Simulation summary

formula, space group, system, method, remark, result, observed
Bi12GeO20, I23, interstitial Bi, HSE06 hybrid DFT, further charges may be stable, transition level above valence band (+3/+2) 2.92 eV; transition level below conduction band (+3/+2) 0.71 eV, -
palladium(111) on a sodium oxide (111) substrate, -, -, r²SCAN+rVV10, this method failed a lab check: a work of adhesion's change between two substrates, work of separation 0.76 J/m²; work of adhesion (at most twice the metal's surface energy) 0.76 J/m²; contact angle 127 degrees, -
orthorhombic iridium indium sulfide IrInS, Pmn2_1, -, GGA-PBEsol, -, calculated band gap 0.4 eV, -
SrO, -, "neutral O vacancy, rock-salt, charge 0", r2SCAN meta-GGA, this method missed its lab check, formation energy (against half a free O2 molecule) 6.89 eV, -
Ba2YInTe5, Cmc21, -, r²SCAN + SOC, "The undoped crystal's own electrons and holes change the coefficient by 10 μV/K or more up to 10¹⁸ per cm³ at 900 K, and the second set's often at heavier doping and lower temperature too. Those values hang on the gap, and on giving electrons and holes the same relaxation time. r2SCAN usually makes a gap too narrow. HSE06 gives these bands a gap of 1.14 eV", undoped Seebeck coefficient (600 K) -356 μV/K; undoped Seebeck coefficient (900 K) -269 μV/K, -
triclinic ZnGaAlTeSe3, P1, calculated at 600 K, r²SCAN+rVV10, -, frequency below which heat is carried in 100 nm grains (50%) 46 cm-1; frequency below which heat is carried in 100 nm grains (90%) 91 cm-1, -
rhombohedral lithium magnesium hydride LiMgH3, R3c, -, r²SCAN+D3(BJ), -, calculated band gap 4.7 eV, -
monoclinic RbCdI3·H2O, Cc, -, r²SCAN+rVV10, -, elastic constant (C11) 15.2 GPa; elastic constant (C12) 10.5 GPa; elastic constant (C13) 11.5 GPa; elastic constant (C22) 16.0 GPa; elastic constant (C23) 9.3 GPa; elastic constant (C33) 25.3 GPa, -
monoclinic intermetallic Ru3Rh2Pt, C2/m, -, r2SCAN meta-GGA, -, permittivity at 633 nm (ε1) -35; permittivity at 633 nm (ε2) 38, -
BaMgBiI, R-3m, -, r²SCAN shifted to the HSE06 gap + SOC, -, refractive index at 589 nm (across c) 3.32; refractive index at 589 nm (along c) 3.28, -
sulvanite-type Cu3NbS4, -, niobium-site manganese, r²SCAN with HSE06 band edges, -, unpaired electrons (charge 0) 2; unpaired electrons (charge -1) 3; unpaired electrons (charge -2) 4, -
L12 Mn3Ge, -, -, DFT-LDA, -, net moment 1.7 μB per atom, "Mn3Ge (D0_22, I4/mmm): saturation moment per atom 0.23 μB (298 K, composition Mn3.4Ge)"
La2MgPd4Si3, P-4m2, -, r2SCAN meta-GGA, -, shear modulus 39.0 GPa; Young's modulus 105 GPa; Poisson ratio 0.35; density 7.13 g/cm³; hydrostatic bulk modulus 114 GPa; universal anisotropy index 0.82, -
monoclinic intermetallic Sc2Pt2Zn3, C2/m, -, r2SCAN meta-GGA, -, states at the Fermi level per eV per atom of its element (Sc 3d) 0.80; states at the Fermi level per eV per atom of its element (Pt 5d) 0.13; states at the Fermi level per eV per atom of its element (Zn 3d) 0.011, -
Y3PdGe3, C2/m, -, r2SCAN meta-GGA, -, unscreened plasma energy of free electrons 2.48 eV; least unscreened plasma energy over polarisations 2.20 eV; lowest plasmon 14.87 eV; sunlight absorbed by an opaque piece 52 %; daylight through a 10 nm film 30 %; width of hyperbolic range 0.00 eV, -
monoclinic intermetallic MnRh2, C2/m, -, r²SCAN+rVV10, not the ground state, energy of formation -0.2 eV per atom, -
C4H12Cl2CoN20, P4nc, -, r²SCAN+rVV10, -, mean Bader basin volume (Co) 9.0 Å³; mean Bader basin volume (C) 4.8 Å³; mean Bader basin volume (N) 12.8 Å³; mean Bader basin volume (H) 2.6 Å³; mean Bader basin volume (Cl) 26.3 Å³, -
hexagonal intermetallic Ce2ReAl3, P6_3/mmc, -, r2SCAN meta-GGA, -, states at Fermi level with spin-orbit coupling 0.81 per eV per atom, -
trigonal lithium zinc iron fluoride LiZnFeF6, P321, -, r²SCAN+U, -, field gradient Vzz (Zn) 0.87 ×10²¹ V/m²; field gradient's asymmetry (Zn) 0.08; quadrupole coupling size (Zn) 2.58 MHz; highest NQR line (Zn) 0.772 MHz; field gradient Vzz (Fe) -1.19 ×10²¹ V/m²; field gradient's asymmetry (Fe) 0.48, -
tetragonal lanthanum platinum telluride La2Pt2Te, P4/mbm, -, r²SCAN+rVV10, "metallic, and in good metals electrons carry most of the heat", bulk over shear modulus 3.86; longitudinal sound speed 3.36 km/s; transverse sound speed 1.47 km/s; mean sound speed 1.66 km/s; Debye temperature 170 K; minimum lattice thermal conductivity 0.41 W/(m K), -
tetragonal tantalum iron phosphide Ta4FeP, P4/mcc, "ε_biax = +2.4% in the (001) plane, all other strains zero", SCAN, -, calculated band gap 0.0 eV, -
"a-SnO2–Al2O3–ZnO (69.1 mol% SnO2, 21.2 mol% Al2O3, 9.7 mol% ZnO)", -, -, r²SCAN+rVV10, a learned potential made the glass; this method failed its lab check; its conductivities tend to be low, Allen-Feldman thermal conductivity at 300 K 0.872 W/(m K); thermal diffusivity at 300 K 0.346 mm²/s, -
rhombohedral Sc6SbO12, R-3, -, r2SCAN meta-GGA, -, states at the Fermi level 0.41 per eV per atom, -
tantalum sulfide TaS2, -, "sheet, uniaxial strain of -2.4% in the sheet plane, transverse to the shortest primitive vector", r2SCAN meta-GGA, -, work function 6.0 eV, -